DFT results

Task: estimate the r²SCAN result for PtHf6As2 [P-62m].
Answer: Hf 5d PDOS at EF (states/eV/Hf atom) 0.68, Pt 5d PDOS at EF (states/eV/Pt atom) 0.18, As 4s PDOS at EF (states/eV/As atom) 0.008 and As 4p PDOS at EF (states/eV/As atom) 0.060

Q: What does r²SCAN give for Y2C [Fd-3m]?
A: The Y 4d PDOS at EF (states/eV/Y atom) is 0.81 and the C 2p PDOS at EF (states/eV/C atom) is 0.064.

Q: What does r²SCAN give for Y6In2C [Fm-3m]?
A: The Y 4d PDOS at EF (states/eV/Y atom) is 0.75, the In 5s PDOS at EF (states/eV/In atom) is 0.002, the In 5p PDOS at EF (states/eV/In atom) is 0.064 and the C 2p PDOS at EF (states/eV/C atom) is 0.016.

Q: What does r²SCAN give for Zr4Cu3Au [Pmm2]?
A: The Zr 4d PDOS at EF (states/eV/Zr atom) is 1.36, the Cu 3d PDOS at EF (states/eV/Cu atom) is 0.17 and the Au 5d PDOS at EF (states/eV/Au atom) is 0.12.

Q: What does r²SCAN give for Ta3ZrN6 [P2_1/m]?
A: The Zr 4d PDOS at EF (states/eV/Zr atom) is 0.15, the Ta 5d PDOS at EF (states/eV/Ta atom) is 0.36 and the N 2p PDOS at EF (states/eV/N atom) is 0.056.

Task: estimate the r²SCAN result for Ir2NiSc [P4/mmm].
Answer: Sc 3d PDOS at EF (states/eV/Sc atom) 0.40, Ni 3d PDOS at EF (states/eV/Ni atom) 0.57 and Ir 5d PDOS at EF (states/eV/Ir atom) 0.75

Q: What does r²SCAN give for Fe3Ti2Hf [P4/mmm]?
A: The Hf 5d PDOS at EF (states/eV/Hf atom) is 0.13, the Ti 3d PDOS at EF (states/eV/Ti atom) is 0.17 and the Fe 3d PDOS at EF (states/eV/Fe atom) is 0.18.

Q: What does r²SCAN give for SnNiRh2 [I4/mmm]?
A: The Rh 4d PDOS at EF (states/eV/Rh atom) is 0.59, the Ni 3d PDOS at EF (states/eV/Ni atom) is 1.15, the Sn 5s PDOS at EF (states/eV/Sn atom) is 0.028 and the Sn 5p PDOS at EF (states/eV/Sn atom) is 0.17.

Q: What does r²SCAN give for InAuPt2 [P4/mmm]?
A: The Pt 5d PDOS at EF (states/eV/Pt atom) is 0.21, the Au 5d PDOS at EF (states/eV/Au atom) is 0.042, the In 5s PDOS at EF (states/eV/In atom) is 0.082 and the In 5p PDOS at EF (states/eV/In atom) is 0.15.

Task: estimate the r²SCAN result for Ga2RhRuY [I-4m2].
Answer: Y 4d PDOS at EF (states/eV/Y atom) 0.24, Ru 4d PDOS at EF (states/eV/Ru atom) 0.25, Rh 4d PDOS at EF (states/eV/Rh atom) 0.13, Ga 4s PDOS at EF (states/eV/Ga atom) 0.015 and Ga 4p PDOS at EF (states/eV/Ga atom) 0.25

Task: estimate the r²SCAN result for L11 PtPd.
Answer: Pd 4d PDOS at EF (states/eV/Pd atom) 1.76 and Pt 5d PDOS at EF (states/eV/Pt atom) 1.72

Task: estimate the r²SCAN result for Rh3Zr5 [P6_3/mcm].
Answer: Zr 4d PDOS at EF (states/eV/Zr atom) 0.97 and Rh 4d PDOS at EF (states/eV/Rh atom) 0.23

Q: What does r²SCAN give for Sn3Pd7 [C2/m]?
A: The Pd 4d PDOS at EF (states/eV/Pd atom) is 0.33, the Sn 5s PDOS at EF (states/eV/Sn atom) is 0.074 and the Sn 5p PDOS at EF (states/eV/Sn atom) is 0.47.

Q: What does r²SCAN give for ordered PtGe0.5Si0.5 [Pmc2_1]?
A: The Pt 5d PDOS at EF (states/eV/Pt atom) is 0.18, the Ge 4s PDOS at EF (states/eV/Ge atom) is 0.079, the Ge 4p PDOS at EF (states/eV/Ge atom) is 0.15 and the Si 3p PDOS at EF (states/eV/Si atom) is 0.16.

Q: What does r²SCAN give for GaSrF6 [Fm-3m]?
A: The Sr 4d PDOS at EF (states/eV/Sr atom) is 0.028, the Ga 4s PDOS at EF (states/eV/Ga atom) is 0.00, the Ga 4p PDOS at EF (states/eV/Ga atom) is 0.004 and the F 2p PDOS at EF (states/eV/F atom) is 1.78.

Task: estimate the r²SCAN result for ZrRhPdAl [I-4m2].
Answer: Zr 4d PDOS at EF (states/eV/Zr atom) 0.30, Rh 4d PDOS at EF (states/eV/Rh atom) 0.19, Pd 4d PDOS at EF (states/eV/Pd atom) 0.14 and Al 3p PDOS at EF (states/eV/Al atom) 0.21